Calculated properties

Q: What does r²SCAN give for CaYCuSe2S in Cmcm?
A: The VB1–VB2 splitting is 0.00 eV.

Task: estimate the r²SCAN+rVV10 result for PtP2Br8 in C2/m.
Answer: VB1–VB2 splitting 0.22 eV

Task: estimate the r²SCAN+rVV10 result for C11H8Cl4N3ORe in P-1.
Answer: VB1–VB2 splitting 0.00 eV

Q: What does r²SCAN+rVV10 give for C9H6O3W in P21/m?
A: The VB1–VB2 splitting is 0.00 eV.

Q: What does r²SCAN give for La2ZnPtO6 in R-3?
A: The VB1–VB2 splitting is 0.30 eV.

Task: estimate the r²SCAN result for AgBiCr2O8 in P-3m1.
Answer: VB1–VB2 splitting 0.00 eV

Task: estimate the r²SCAN result for TiV(PO4)3 in R3c.
Answer: VB1–VB2 splitting 0.00 eV

Q: What does r²SCAN+rVV10 give for CsSmZnTe3 in Cmcm?
A: The VB1–VB2 splitting is 0.10 eV.

Q: What does r²SCAN give for RbYBe2F8 in C2/m?
A: The VB1–VB2 splitting is 0.00 eV.

Q: What does r²SCAN give for CsHf2(AsO4)3 in R-3c?
A: The VB1–VB2 splitting is 0.00 eV.

Task: estimate the r²SCAN result for AgScSeS in Cm.
Answer: VB1–VB2 splitting 0.37 eV

Task: estimate the r²SCAN+rVV10 result for C12H16O6 in P-1.
Answer: VB1–VB2 splitting 0.01 eV

Q: What does r²SCAN+rVV10 give for KPbYCl6 in P-31c?
A: The VB1–VB2 splitting is 0.00 eV.

Q: What does r²SCAN give for Na6ZnCl8 in Fm-3m?
A: The VB1–VB2 splitting is 0.00 eV.

Task: estimate the r²SCAN result for Ba4VN4 in P-1.
Answer: VB1–VB2 splitting 1.32 eV

Q: What does r²SCAN give for barium hexafluoropalladate(IV) (BaPdF6) in R-3m?
A: The VB1–VB2 splitting is 0.05 eV.

Task: estimate the r²SCAN+rVV10 result for La4MgTe7 in Cm.
Answer: VB1–VB2 splitting 0.23 eV

Q: What does r²SCAN+rVV10 give for NaAgCaCl4 in Imma?
A: The VB1–VB2 splitting is 0.00 eV.

Task: estimate the r²SCAN result for Ra(BF4)2 in C2/m.
Answer: VB1–VB2 splitting 0.03 eV

Task: estimate the r²SCAN+rVV10 result for Ba2(CN2)ICl in Cm.
Answer: VB1–VB2 splitting 0.00 eV

Q: What does r²SCAN give for CsPb(BF4)Cl2 in P-4m2?
A: The VB1–VB2 splitting is 1.16 eV.

Q: What does r²SCAN+rVV10 give for RbAs4O6F in P6/mmm?
A: The VB1–VB2 splitting is 0.03 eV.

Q: What does r²SCAN+rVV10 give for K2Na2ThSe4 in C2/m?
A: The VB1–VB2 splitting is 0.00 eV.

Task: estimate the r²SCAN result for RaSr(O2)2 in C2/m.
Answer: VB1–VB2 splitting 0.43 eV

Q: What does r²SCAN+rVV10 give for SnSb4Te7 in P-3m1?
A: The VB1–VB2 splitting is 0.27 eV.

Q: What does r²SCAN give for CaBi2F8 in I4/mmm?
A: The VB1–VB2 splitting is 0.00 eV.

Q: What does r²SCAN+rVV10 give for Cs2Rb2CdSb2 in R-3m?
A: The VB1–VB2 splitting is 0.26 eV.

Task: estimate the r²SCAN result for NaScSiS4 in P21/m.
Answer: VB1–VB2 splitting 0.13 eV

Q: What does r²SCAN+rVV10 give for Tl2YAcS4 in P2/m?
A: The VB1–VB2 splitting is 0.61 eV.

Task: estimate the r²SCAN+rVV10 result for Sr2ScO3Br in P4/nmm.
Answer: VB1–VB2 splitting 0.00 eV

Task: estimate the r²SCAN+rVV10 result for Nb3SCl7 in P3m1.
Answer: VB1–VB2 splitting 0.00 eV

Task: estimate the r²SCAN+rVV10 result for Ba11InSb9 in Iba2.
Answer: VB1–VB2 splitting 0.16 eV